DFT results

formula & space group & method & result \\
\hline
Fr2AuScBr2Cl4 & I4/mmm & DFT-r2SCAN & volume of the conventional unit cell (Z = 2) 661.8 Å³ \\
Ni3CaSi2 & P6/mmm & DFT-PBEsol & cell volume V (6 atoms) 82.00 Å³; volume per atom 13.67 Å³ \\
Cd2SrO3 & P-3m1 & DFT-r2SCAN & unit cell volume 86.10 Å³; number of atoms in the cell 6 \\
Be2Na2RbCsF8 & P3 & PET-MAD-S 1.6 (machine-learned potential) & cell volume 236.7 Å³; number of atoms in the cell 14 \\
HfMg2O4 & C2/m & SevenNet-0 (machine-learned potential) & conventional cell volume (Z = 2) 183.7 Å³ \\
Mg2Cd2STe2Se & Amm2 & DFT-PBEsol & unit cell volume 468.2 Å³; number of formula units Z 2 \\
Ti2ZrNbSi4 & Pmmm & WC & unit-cell volume (8 atoms) 124.2 Å³ \\
Co3In2 & P-3m1 & PET-OMat-S (machine-learned potential) & volume of the unit cell 80.61 Å³; number of atoms in the cell 5 \\
chalcopyrite MgSnAs2 & I-42d & r2SCAN+rVV10 & volume of the conventional unit cell 437.8 Å³; number of formula units Z 4 \\
corundum-type In2O3 & R-3c & DFT-PBEsol & cell volume (hexagonal axes) 391.1 Å³; number of atoms in the cell 30 \\
LaB6 & Pm-3m & r2SCAN+D3(BJ) & unit cell volume (Z = 1) 70.72 Å³ \\
Al5GaMn4 & C2/m & DFT-r2SCAN & conventional cell volume 302.6 Å³; number of atoms in the cell 20; volume per atom 15.13 Å³ \\
Sn2AuCu2Ag & I4mm & PET-OMAD-S (machine-learned potential) & conventional cell volume 212.1 Å³; number of formula units Z 2; volume per atom 17.68 Å³ \\
Hf2MgN3I & P4/mmm & PET-OMat-S (machine-learned potential) & volume of the unit cell (Z = 1) 105.9 Å³ \\
NaBiNiO4 & Imma & r2SCAN+U & unit cell volume (28 atoms) 369.0 Å³ \\
C40 NbSi2 & P6422 & PET-OMAD-S (machine-learned potential) & cell volume (9 atoms) 129.6 Å³ \\